Calculated properties

formula  space group  functional  result
Nb2WCN2  Amm2, orthorhombic  DFT-PBE  volume of the conventional unit cell (Z = 2) 130.0 Å³; volume per atom 10.83 Å³
CdGeSe$_{2}$  P4/mmm, tetragonal  DFT-HSE06  unit-cell volume 90.17 Å³; number of formula units Z 1
Cu$_{2}$Al$_{2}$Te$_{3}$Se  C2, monoclinic  r2SCAN+D3(BJ)-ATM  volume of the unit cell 408.4 Å³; number of atoms in the cell 16
LiCd$_{2}$InTe$_{4}$  I$\bar{4}$2m, tetragonal  N12  unit cell volume (16 atoms) 539.7 Å³
ZrHg3  Pm-3m  DFT-r2SCAN  unit cell volume 85.64 Å³; number of atoms in the cell 4
Be49C17N10  F-43m  r2SCANh  unit cell volume 2037 Å³; number of formula units Z 4
LiCdIrH$_{6}$  F$\bar{4}$3m, cubic  N12  volume of the conventional unit cell 302.6 Å³; number of formula units Z 4
SrCd$_{3}$Al$_{2}$  P6/mmm, hexagonal  PBEsol+D3(BJ)  cell volume 130.9 Å³; number of formula units Z 1
Mg$_{4}$Cu  I4/m, tetragonal  DFT-r2SCAN  volume of the unit cell (Z = 2) 194.4 Å³
TiTaNbC$_{3}$  Imm2, orthorhombic  DFT-PBE  volume of the unit cell (Z = 2) 130.8 Å³
Ni$_{4}$Pt$_{3}$  Imm2, orthorhombic  DFT-PBEsol  unit cell volume (Z = 2) 176.0 Å³; volume per atom 12.57 Å³
Ga4TeSeS2  P3m1  PET-OMat-S+D3(BJ) (machine-learned potential)  unit cell volume 388.4 Å³; number of formula units Z 2
NaPaCl$_{6}$  R$\bar{3}$, rhombohedral  r2SCAN+rVV10  unit cell volume (hexagonal axes) 672.2 Å³; number of formula units Z 3
Ir2Pd2SbAs  P4mm  DFT-HSE06  conventional cell volume 100.7 Å³; number of atoms in the cell 6
SrNiS$_{3}$  P6$_{3}$/mmc, hexagonal  MACE-MPA-0 (machine-learned potential)  cell volume V (10 atoms) 202.1 Å³
Fe$_{4}$CoPt$_{3}$  I4/mmm, tetragonal  PET-OMat-S (machine-learned potential)  cell volume V (Z = 2) 214.1 Å³
Cr$_{5}$B$_{3}$  I4/mcm, tetragonal  DFT-r2SCAN  unit-cell volume 288.6 Å³; number of atoms in the cell 32; volume per atom 9.020 Å³
ZrTiP2Cl2  Pm, monoclinic  MACE-MPA-0+D3(BJ) (machine-learned potential)  unit cell volume 138.7 Å³; number of formula units Z 1
BaAl2SnO6  I-42m  SevenNet-0 (machine-learned potential)  cell volume (Z = 2) 228.3 Å³
ZrNbO$_{4}$  P2$_{1}$, monoclinic  DFT (LDA)  volume of the conventional unit cell 131.1 Å³; number of formula units Z 2
Sc2Cu3Ga  Fmmm  DFT-r2SCAN  volume of the conventional unit cell (Z = 8) 760.3 Å³
TiClF  P6$_{3}$/mmc, hexagonal  DFT (LDA)  unit cell volume 109.5 Å³; number of formula units Z 2; volume per atom 18.25 Å³
LiSrAs  Pnma, orthorhombic  PET-OMAD-S (machine-learned potential)  volume of the unit cell 270.2 Å³; number of atoms in the cell 12
α-PbO2-type SnO2  Pbcn  DFT-PBE  conventional cell volume 148.0 Å³; number of atoms in the cell 12; volume per atom 12.33 Å³